Computed values

Crystal; Space group; Functional; Result
orthorhombic Hf4C3O; Cmmm, orthorhombic; r2SCAN+rVV10; "unit cell volume 195.5 Å³; number of atoms in the cell 16"
Zr3SeS2; R32; DFT-PBEsol; "unit-cell volume (hexagonal axes) 324.0 Å³; number of atoms in the cell 18"
monoclinic Sc2TeS2; Cc, monoclinic; DFT-PBEsol; "unit cell volume (Z = 4) 451.8 Å³; volume per atom 22.59 Å³"
trigonal Sr3Al2O3(BO3)2; P-3m1, trigonal; DFT-r2SCAN; "volume of the conventional unit cell 176.3 Å³; number of atoms in the cell 16"